Within r2SCAN, monoclinic CrPa₈S₁₇ (C2/m) is found to have a modulus of the Cr atomic spin moment with SO coupling of 2.97 μB and a total spin moment (SOC included) of 11.18 μB per formula unit.